Task: estimate the DFT (r2SCAN) result for Al2PtSrSi (I4mm, #107).
Answer: conventional cell volume (10 atoms) 196.3 Å³

Q: What does DFT (PBEsol) give for Sn3Ag2Au3 (P63/mcm, #193)?
A: The conventional cell volume (16 atoms) is 332.4 Å³ and the volume per atom is 20.78 Å³.